r2SCAN run on CaGa4O7(110) in C2/c, top layer O, then Ga and O finished: filled surface states above valence top = 0.71 eV, tensile surface stress averaged over directions = -0.1 N/m
r2SCAN+rVV10 with HSE06 band edges run on Sr3AlAs3 in Cmce, C_As, Wyckoff position 8f (0, 0.21, 0.4) finished: transition level above valence band (0/-1) = 0.44 eV, transition level below conduction band (0/-1) = 1.14 eV
HSE06 run on TlAgMgCdSe4 in P-42c finished: calculated band gap = 0.8 eV
r2SCAN run on largely disordered PbTa/a-ZrO2 interface, with 4.5 O/nm² at the interface (remark: a learned potential made the glass) finished: work function of the parted electrode = 4.500 eV
r2SCAN + spin-orbit coupling run on CaMnZnP in P4/nmm finished: magnetic anisotropy energy = 0.10 meV per magnetic atom
HSE06 run on LuSbO4 in I41/a, at the lattice parameters of LaSbO4 (remark: without LO-TO splitting) finished: top optical phonon = 670 cm⁻¹
r2SCAN run on Ca4P6O19 in P-1 finished: energy above hull = 1 meV/atom, cohesive energy = 5.68 eV/atom, density = 2.89 g/cm³
r2SCAN run on Y4Au3Al in Pmm2, neutral Au_Y (next to 4 Al and 3 Au), cell size N_atoms = 32 finished: density of states within about 0.4 eV of the Fermi level = 0.725 states/eV per atom
HISS run on FeTe in P63/mmc, at the lattice parameters of PdTe finished: lowest optical phonon at the zone centre (negative if imaginary) = 119.4 cm⁻¹
r2SCAN+rVV10 run on Hf2PNS in P-3m1 finished: density = 8.17 g/cm³, energy above competing phases = 62 meV/atom, cohesive energy = 6.65 eV/atom, states at Fermi level = 0.04 per eV per atom
HSEsol run on La4NiO8 in Cmmm, uniaxial [001] strain of +0.5% finished: calculated band gap = 2.0 eV
r2SCAN run on LaYIn4 in F-43m finished: colour CIELAB (L*) = 83, colour CIELAB (a*) = 1, colour CIELAB (b*) = 9, colour CIELAB (C*) = 9
r2SCAN run on YPtAl in Pnma finished: unscreened plasma energy of free electrons = 3.57 eV, least unscreened plasma energy over polarisations = 2.86 eV, lowest plasmon = 15.09 eV, plasmonic quality −ε1/ε2 at 633 nm = 0.18, sunlight absorbed by an opaque piece = 42 %, daylight through a 10 nm film = 31 %
HSE06 run on YAm2TaO6 in P21/c finished: calculated band gap = 1.6 eV
PBEsol run on SrTiIrIn in F-43m finished: lowest optical phonon at the zone centre (negative if imaginary) = 107.8 cm⁻¹, birefringence (extraordinary less ordinary index) = 0.000
r2SCAN run on MgTa2S4 in Imm2, (010) surface, ending in 2 S over 2 Ta, from the bulk band edges finished: surface electron affinity = 5.3 eV
r2SCAN+rVV10 run on Fr2SnTeS2 in C2/m finished: field gradient Vzz (Sn) = -14.4 ×10²¹ V/m², field gradient's asymmetry (Sn) = 0.84, field gradient Vzz (Te) = 65.3 ×10²¹ V/m², field gradient's asymmetry (Te) = 0.01
r2SCAN run on antiperovskite Er3AlC finished: energy given off on taking up solid Al = 0.59 eV per Al atom, mass that the first step takes up as Al = 16.2 %
r2SCAN run on MgGa4S7 in Pmn21 finished: electrons per atom (filled shells, Ga 4s) = 1.0, band centre from the valence band top (filled shells, Ga 4s) = -7.28 eV, electrons per atom (filled shells, Ga 4p) = 1.7, electrons per atom (filled shells, S 3p) = 4.7, band centre from the valence band top (filled shells, S 3p) = -2.08 eV
HISS+SOC run on Ba2Zn2O2SeTe(11-20) in P3m1, film thickness 4.2 Å finished: calculated band gap = 3.6 eV
r2SCAN run on Ca2PdAu in Fm-3m finished: absorption of a small sphere in water (400 to 700 nm) = 33 μm²/μm³, absorption of a small sphere in water (700 to 1350 nm) = 5.7 μm²/μm³
r2SCAN run on V2W3Cr in Cmmm finished: bulk modulus = 274 GPa
vdW-DF2 run on CI2OS in P21/c finished: energy of formation = -0.5 eV per atom
r2SCAN run on Hf3Ga3Al in Cmcm finished: interband ε2 (0.5 eV) = 53, interband ε2 (0.75 eV) = 27, interband ε2 (1 eV) = 20, interband ε2 (1.25 eV) = 20, interband ε2 (1.5 eV) = 19, interband ε2 (2 eV) = 19
PBEsol+DMFT run on Co2NiAl in Fm-3m, +1.6% [111] uniaxial strain, lateral dimensions fixed finished: largest lasting moment of a d shell in the paramagnet = 0.582 μB, largest instantaneous moment of a d shell = 1.475 μB, mass enhancement of the quasiparticles = 2.028
r2SCAN run on MgCoSn in P4/nmm finished: field gradient Vzz (Mg) = -0.15 ×10²¹ V/m², field gradient's asymmetry (Mg) = 0.08, quadrupole coupling size (Mg) = 0.723 MHz, highest NQR line (Mg) = 0.217 MHz, field gradient Vzz (Co) = 2.24 ×10²¹ V/m², field gradient's asymmetry (Co) = 0.23
r2SCAN run on CdSc4Sb4Se in R3m (remark: doubtful) finished: hole mass (harmonic mean over directions) = 1.652 m_e
r2SCAN run on V4Rh5Pt4 in I4/m finished: elastic constant (C16) = -15.5 GPa
revTPSS run on TaRhCo2 in P4/mmm, (100) in-plane biaxial strain of -2% finished: density of states within about 0.2 eV of the Fermi level = 0.755 states/eV per atom, mean Fermi velocity = 3.241 10⁵ m/s
r2SCAN run on Rh2Pt2Cu in C2/m finished: elastic constant (C11) = 383 GPa, elastic constant (C12) = 204 GPa, elastic constant (C13) = 174 GPa, elastic constant (C22) = 348 GPa, elastic constant (C23) = 214 GPa, elastic constant (C33) = 364 GPa
r2SCAN run on strontianite (SrCO3), at a temperature of 300 K finished: frequency below which heat is carried (50%) = 70 cm-1
r2SCAN run on HfP2S6 in R3 finished: electronic permittivity by r2SCAN = 5.85